First-principles data

formula & space group & system & method & remark & top zone-centre optical mode [cm⁻¹] \\
\hline
CaSrSb & I4/mmm, No. 139 & at 4 GPa & LDA+SOC & without LO-TO splitting & 232 \\
Li5KH4At2 & C222, No. 21 & - & PBEsol & without LO-TO splitting & 901 \\
GeSb & C2/m, No. 12 & - & r²SCAN+rVV10 & without LO-TO splitting & 278 \\
L11 PtAg & R-3m & - & HSE06 & without LO-TO splitting & 178 \\
Ti8Fe4GdCa2NaO24 & Pmm2, No. 25 & - & r²SCAN+U & without LO-TO splitting & 784 \\
VNiO4 & C2/m, No. 12 & - & r²SCAN+U & without LO-TO splitting & 974 \\
CuAg2FeO4 & P2/m, No. 10 & - & PET-OMat-S (machine-learned potential) & doubtful: it relaxed to a cell whose proportions differ from the given one's by over 8%; without LO-TO splitting & 565 \\
In2AgLiS4 & I-4, No. 82 & - & PET-OMat-S (machine-learned potential) & without LO-TO splitting & 336 \\
Zn3Cd2Se3Te2 & R3m, No. 160 & -1% biaxial strain in the (11-20) plane & PBEsol & without LO-TO splitting & 231 \\
PdNiMg4Ge2 & P-6m2, No. 187 & - & PET-OMat-S (machine-learned potential) & without LO-TO splitting & 314 \\
C6H15BrN3NaO3 & P31c & - & r²SCAN+rVV10 & without LO-TO splitting & 3523 \\
Ca2HFCl2 & P-4m2 & - & HSE12 & without LO-TO splitting & 964 \\